| crystal | symmetry | method | result |
|---|---|---|---|
| Y2CuGa8 | P4/mmm | GGA-PBE | unit cell volume 208.1 Å³; number of atoms in the cell 11 |
| rhombohedral CoMoV3Ti3 | R3 | r2SCAN+rVV10 | unit cell volume (hexagonal axes) 340.9 Å³; number of formula units Z 3; volume per atom 14.20 Å³ |